Simulation summary

## MgThGd2 (space group P4/mmm)
r2SCAN results
enthalpy of formation: 0.0 eV atom⁻¹